Calculated properties

With r2SCAN with spin–orbit coupling, we obtain for TlYSe₂O₈ in P-3m1, No. 164 a valence spin splitting of 0.00 meV, a valence spin splitting coefficient α of 0.00 eV Å, a conduction spin splitting of 0.00 meV and a conduction spin splitting coefficient α of 0.00 eV Å.

Calculations on C₁₁H₈FN₃O in Pc, No. 7 with r2SCAN with spin–orbit coupling yield a valence spin splitting of 0.00 meV and a conduction spin splitting of 0.00 meV.

Calculations on NbLi₄CsO₅ in P-1, No. 2 with r2SCAN with spin–orbit coupling yield a valence spin splitting of 0.00 meV, a valence spin splitting coefficient α of 0.00 eV Å, a conduction spin splitting of 0.00 meV and a conduction spin splitting coefficient α of 0.00 eV Å.

With r2SCAN with spin–orbit coupling, we obtain for CaSO₃ in P2₁/m, No. 11 a valence spin splitting of 0.00 meV, a valence spin splitting coefficient α of 0.00 eV Å, a conduction spin splitting of 0.00 meV and a conduction spin splitting coefficient α of 0.00 eV Å.

Calculations on In₄CdAs₄S in R3m, No. 160 with r2SCAN with spin–orbit coupling yield a valence spin splitting of 0.00 meV, a conduction spin splitting of 2 meV and a conduction spin splitting coefficient α of 0.72 eV Å.

With r2SCAN with spin–orbit coupling, we obtain for VLaON₂ in P1, No. 1 a valence spin splitting of 0.00 meV and a conduction spin splitting of 0.00 meV.

With r2SCAN with spin–orbit coupling, we obtain for CsLiSrBr4 in P21/m a valence spin splitting of 0.00 meV, a valence spin splitting coefficient α of 0.00 eV Å, a conduction spin splitting of 0.00 meV and a conduction spin splitting coefficient α of 0.00 eV Å.

Calculations on SbCl₂F₅ in P-1, No. 2 with r2SCAN with spin–orbit coupling yield a valence spin splitting of 0.00 meV, a valence spin splitting coefficient α of 0.00 eV Å, a conduction spin splitting of 0.00 meV and a conduction spin splitting coefficient α of 0.00 eV Å.

Calculations on KUSiO5(OH) in P21 with r2SCAN with spin–orbit coupling yield a valence spin splitting of 0.00 meV and a conduction spin splitting of 0.00 meV.

With r2SCAN with spin–orbit coupling, we obtain for ZnAg₂F₈ in P4/mcc, No. 124 a valence spin splitting of 0.00 meV, a valence spin splitting coefficient α of 0.00 eV Å, a conduction spin splitting of 0.00 meV and a conduction spin splitting coefficient α of 0.00 eV Å.

Calculations on HfIn₂BaF₈ in P2/m, No. 10 with r2SCAN with spin–orbit coupling yield a valence spin splitting of 0.00 meV, a valence spin splitting coefficient α of 0.00 eV Å, a conduction spin splitting of 0.00 meV and a conduction spin splitting coefficient α of 0.00 eV Å.

With r2SCAN with spin–orbit coupling, we obtain for Sn₄InAs₅ in R3m, No. 160 a valence spin splitting of 45 meV, a conduction spin splitting of 0.00 meV and a conduction spin splitting coefficient α of 0.13 eV Å.

Calculations on Cs2RbCo(CN)6 in P21/c with r2SCAN with spin–orbit coupling yield a valence spin splitting of 0.00 meV, a valence spin splitting coefficient α of 0.00 eV Å, a conduction spin splitting of 0.00 meV and a conduction spin splitting coefficient α of 0.00 eV Å.

With r2SCAN with spin–orbit coupling, we obtain for CuTl₂AsO₄ in P2₁, No. 4 a valence spin splitting of 8 meV, a valence spin splitting coefficient α of 0.05 eV Å and a conduction spin splitting of 20 meV.

With r2SCAN with spin–orbit coupling, we obtain for TlIn3F10 in Pmma a valence spin splitting of 0.00 meV, a valence spin splitting coefficient α of 0.00 eV Å, a conduction spin splitting of 0.00 meV and a conduction spin splitting coefficient α of 0.00 eV Å.

With r2SCAN with spin–orbit coupling, we obtain for NbRbSBr₄ in C2, No. 5 a valence spin splitting of 44 meV, a conduction spin splitting of 2 meV and a conduction spin splitting coefficient α of 0.07 eV Å.